DFT results

uzonite (As4S5) / the RPA on formation and cohesion (on r²SCAN's orbitals) / random-phase-approximation (RPA) formation energy: -0.18 eV per atom
Cu4InY (P6_3mc) / the RPA on formation and cohesion (on r²SCAN's orbitals) (remark: from fcc In) / random-phase-approximation (RPA) formation energy: -0.31 eV per atom